Calculated properties

| compound | symmetry | functional | result |
|---|---|---|---|
| Tb-Au-Al compound TbAu2Al2 | P4/nmm, #129 | r2SCAN | maximum ρλ over the transport axes 18.2 ×10⁻¹⁶ Ω m² |
| Y3Zr3NbN8 (yttrium zirconium niobium nitride) | R-3m, #166 | r2SCAN | maximum ρλ over the transport axes 20.6 ×10⁻¹⁶ Ω m² |
| Zr-Ir-Ga compound Zr2Ir3Ga9 | Cmcm, #63 | r2SCAN | maximum ρλ over the transport axes 96.8 ×10⁻¹⁶ Ω m² |
| La-Au-Al compound La4AuAl3 | P4/mmm, #123 | r2SCAN | maximum ρλ over the transport axes 23.5 ×10⁻¹⁶ Ω m² |
| Sc6RuTe2 (scandium ruthenium telluride) | P-62m, #189 | r2SCAN | maximum ρλ over the transport axes 34.6 ×10⁻¹⁶ Ω m² |
| Sr2LaMn2O7 | I4/mmm | r²SCAN+U | maximum ρλ over the transport axes 475 ×10⁻¹⁶ Ω m²; current spin polarization 100 % |
| Sr-Ag-In-Ga compound Sr2Ag3In4Ga | P-4m2, #115 | r2SCAN | maximum ρλ over the transport axes 26.0 ×10⁻¹⁶ Ω m² |
| Zr2IrAs (zirconium iridium arsenide) | P2_1/m, #11 | r2SCAN | maximum ρλ over the transport axes 23.4 ×10⁻¹⁶ Ω m² |
| CaNi2Ge (calcium nickel germanide) | P6_3/mmc, #194 | r2SCAN | maximum ρλ over the transport axes 34.3 ×10⁻¹⁶ Ω m² |
| Cu-Zn-In compound Cu5Zn7In | Imm2, #44 | r2SCAN | maximum ρλ over the transport axes 18.3 ×10⁻¹⁶ Ω m² |
| Mg-Rh-Zn compound Mg8Rh2Zn | C2/m, #12 | r2SCAN | maximum ρλ over the transport axes 23.7 ×10⁻¹⁶ Ω m² |
| La3Cu2Zn | P4/mmm | r2SCAN | maximum ρλ over the transport axes 15.9 ×10⁻¹⁶ Ω m² |